r2SCAN+rVV10 run on Sc4Bi3Te (Cmmm) finished: conventional cell volume (Z = 2) = 421.8 Å³
DFT (r2SCAN) run on ScMgZn3 (Cmcm, #63) finished: conventional cell volume = 347.0 Å³, number of formula units Z = 4, volume per atom = 17.35 Å³
DFT (r2SCAN) run on Rh5B2 (C2/c, #15) finished: conventional cell volume (Z = 4) = 326.5 Å³
DFT (r2SCAN) run on GeRuSiO6 (P21, #4) finished: conventional cell volume (Z = 8) = 792.0 Å³, volume per atom = 11.00 Å³